1. Fe₃GaAl₂ (Pmmm, No. 47): r²SCAN fractional change in magnetic moment per fractional change in volume 1.21, hydrostatic bulk modulus 135 GPa
2. Co₂Pt₉Cu (P4/mmm, No. 123): r²SCAN fractional change in magnetic moment per fractional change in volume 0.40, hydrostatic bulk modulus 243 GPa
3. Ca₃Cu₂V₃O₁₂ (Fddd, No. 70): r2SCAN+U fractional change in magnetic moment per fractional change in volume -0.61
4. Cr₆GaSi (Pm3̄, No. 200): r²SCAN fractional change in magnetic moment per fractional change in volume 3.57, hydrostatic bulk modulus 92.3 GPa
5. BiMgCrO₅ (P2₁/c, No. 14): r2SCAN+U fractional change in magnetic moment per fractional change in volume -0.07, hydrostatic bulk modulus 68.8 GPa
6. CaFe₂Ga (Pmma, No. 51): r²SCAN fractional change in magnetic moment per fractional change in volume 0.68, hydrostatic bulk modulus 55.7 GPa
7. V₂Co₄Ni₃ (C2/m, No. 12): r²SCAN fractional change in magnetic moment per fractional change in volume 1.79, hydrostatic bulk modulus 198 GPa
8. BaCrN₃ (Cmcm, No. 63): r²SCAN fractional change in magnetic moment per fractional change in volume 1.76, hydrostatic bulk modulus 91.9 GPa
9. CaPtSbO₆ (P3̄1c, No. 163): r²SCAN fractional change in magnetic moment per fractional change in volume 0.03, hydrostatic bulk modulus 98.2 GPa
10. YbCuW2O8 (P2/c): r²SCAN fractional change in magnetic moment per fractional change in volume -0.44, hydrostatic bulk modulus 102 GPa
11. NdFeGe₂ (P1̄, No. 2): r²SCAN (remark: 4f moments left out) fractional change in magnetic moment per fractional change in volume 1.98, hydrostatic bulk modulus 83.9 GPa
12. La2CoGeN (P21/m): r²SCAN fractional change in magnetic moment per fractional change in volume 2.25, hydrostatic bulk modulus 79.7 GPa
13. MnPt₅P (P4/mmm, No. 123): r²SCAN fractional change in magnetic moment per fractional change in volume 0.23, hydrostatic bulk modulus 227 GPa
14. MnPd₇As₂ (I4/mmm, No. 139): r²SCAN fractional change in magnetic moment per fractional change in volume 0.17, hydrostatic bulk modulus 154 GPa
15. Mn5PdS8 (F-43m): r²SCAN fractional change in magnetic moment per fractional change in volume 0.76, hydrostatic bulk modulus 77.3 GPa
16. Sc₄Co₇Si₆ (Im3̄m, No. 229): r²SCAN fractional change in magnetic moment per fractional change in volume 5.58, hydrostatic bulk modulus 158 GPa
17. HoFe2Ge2 (I4/mmm): r²SCAN (remark: 4f moments left out) fractional change in magnetic moment per fractional change in volume 0.56, hydrostatic bulk modulus 118 GPa
18. Ag₃MnS₄ (I4̄2m, No. 121): r²SCAN fractional change in magnetic moment per fractional change in volume 2.20, hydrostatic bulk modulus 60.6 GPa
19. BaV₂As₂ (I4/mmm, No. 139): r²SCAN fractional change in magnetic moment per fractional change in volume 1.75, hydrostatic bulk modulus 61.0 GPa
20. Mg₂Co₂Al (Immm, No. 71): r²SCAN fractional change in magnetic moment per fractional change in volume 1.15, hydrostatic bulk modulus 80.1 GPa
21. Y₃MnAl₃Si₂ (P6̄2m, No. 189): r²SCAN fractional change in magnetic moment per fractional change in volume 0.78, hydrostatic bulk modulus 89.6 GPa
22. V3Ni20B6 (Fm-3m): r²SCAN fractional change in magnetic moment per fractional change in volume 16.2, hydrostatic bulk modulus 255 GPa
23. LaFeCo₂ (R3̄m, No. 166): r²SCAN fractional change in magnetic moment per fractional change in volume 0.83, hydrostatic bulk modulus 85.2 GPa
24. Co₂RuIr₂ (P3̄m1, No. 164): r²SCAN fractional change in magnetic moment per fractional change in volume 0.70, hydrostatic bulk modulus 291 GPa
25. CuPdF6 (P-1): r²SCAN fractional change in magnetic moment per fractional change in volume -0.18, hydrostatic bulk modulus 40.4 GPa
26. Sc2CoPt9 (P4/mmm): r²SCAN fractional change in magnetic moment per fractional change in volume 0.43, hydrostatic bulk modulus 226 GPa
27. VCrGe (Pnma): r²SCAN fractional change in magnetic moment per fractional change in volume 1.77, hydrostatic bulk modulus 104 GPa
28. CrNi₂Cu (P4/mmm, No. 123): r²SCAN fractional change in magnetic moment per fractional change in volume 1.70, hydrostatic bulk modulus 177 GPa
29. La₆InSn (P4/mmm, No. 123): r²SCAN fractional change in magnetic moment per fractional change in volume 10.9, hydrostatic bulk modulus 39.8 GPa
30. BaMnFeAs2 (I-4m2): r²SCAN fractional change in magnetic moment per fractional change in volume 0.45, hydrostatic bulk modulus 53.4 GPa
31. CuNi₃O₆ (Cmmm, No. 65): r2SCAN+U fractional change in magnetic moment per fractional change in volume 2.44, hydrostatic bulk modulus 147 GPa
32. BaRhIrCu (R3m, No. 160): r²SCAN fractional change in magnetic moment per fractional change in volume 1.73, hydrostatic bulk modulus 80.7 GPa